Simulation summary

compound  symmetry  system  functional  remark  result
AlB4N3P2  No. 160  -  DFT-PBEsol  -  volume 9 Å³/atom
La2Y2O4TeSe  No. 38  (001) biaxial strain, ε = -2%  DFT-PBEsol  -  lowest optical phonon at the zone centre (negative if imaginary) 73.83 cm⁻¹; mean electronic relative permittivity 6.803; long-wavelength refractive index (mean over directions) 2.608
Hf2TiPd4As4  No. 6  -  r2SCAN + spin-orbit coupling  The undoped crystal's own electrons and holes change the coefficient by 10 μV/K or more up to 10²⁰ per cm³ at 300 K, up to 10²¹ at 600 K and up to 10²¹ at 900 K, and the second set's often at heavier doping and lower temperature too. Those values hang on the overlap, and on giving electrons and holes the same relaxation time. r2SCAN can close a real gap. HSE06 gives these bands no gap  undoped Seebeck coefficient (300 K) 4 μV/K; undoped Seebeck coefficient (600 K) 21 μV/K; undoped Seebeck coefficient (900 K) 29 μV/K
Mg2VO4  No. 141  -  r2SCAN+U  -  rms displacement along one axis at 0 K (Mg) 0.049 Å; rms displacement along one axis at 0 K (V) 0.038 Å; rms displacement along one axis at 0 K (O) 0.053 Å
Nb5Mo4Pd  P4/mmm  -  DFT-r2SCAN  -  states at the Fermi level per eV per atom of its element (Nb 4d) 0.91; states at the Fermi level per eV per atom of its element (Mo 4d) 0.58; states at the Fermi level per eV per atom of its element (Pd 4d) 0.68
NiSi2  No. 225  Ni–Si antisite pair, charge: 0  DFT-r2SCAN  -  energy to exchange two nearby atoms 1.89 eV
K2SrV4O12  No. 125  -  DFT-r2SCAN  -  electron mass (in the ab plane) 9.0 m_e
orthorhombic perovskite YScO3  -  point defect v_Sc  r2SCAN with HSE06 band edges  further charges may be stable  zero phonon line (electron capture at charge +1) 4.66 eV; relaxation energy (electron capture at charge +1) 3.09 eV; mean phonon energy (electron capture at charge +1) 50 meV; lower bound on the Huang Rhys factor (electron capture at charge +1) 61.7; classical barrier to nonradiative capture (electron capture at charge +1) 0.20 eV; emission peak if radiative (electron capture at charge +1) 1.56 eV
Eu3Al2As4  No. 15  -  r2SCAN+rVV10  -  energy of formation -1.2 eV/atom
NiRhAuSn  No. 216  -  DFT-r2SCAN  elastically unstable  elastic constant (C11) 148 GPa; elastic constant (C12) 194 GPa; elastic constant (C44) 59.6 GPa
LaNiGa2  No. 65  -  DFT-r2SCAN  -  density 7.09 g/cm³; energy above competing phases -7 meV/atom; cohesive energy 4.24 eV/atom; states at Fermi level 0.64 per eV per atom
InS (2L)  -  -  r2SCAN+rVV10  -  normal stiffness 46.1 GPa/nm; shear stiffness 13.6 GPa/nm; gap between the layers' outermost nuclei 3.04 Å